Compound; Symmetry; System; Theory; Remark; Energy of formation [eV per atom]
MgCu2SnTe4; #121; -; hybrid DFT (HSE06); -; -0.4
V5Cr4Zn; #123; -; DFT-PBEsol; -; 0.0
MgCd4Zn3S8; #156; -; DFT (LDA); doubtful: it includes the strain energy of another functional's geometry; -0.9
Y2TeSe2; #71; -; HSE06+D3; -; -2.0
MgSnP2; I-42d; -; r2SCAN+rVV10; -; -0.4
BaLa2Cu2O6; #139; -; r2SCAN+U; -; -2.5
Na2Ra2UO2S4; #2; -; DFT (r2SCAN); -; -2.3
Th8Tc15Si16; #115; no spin; DFT (r2SCAN); -; -0.7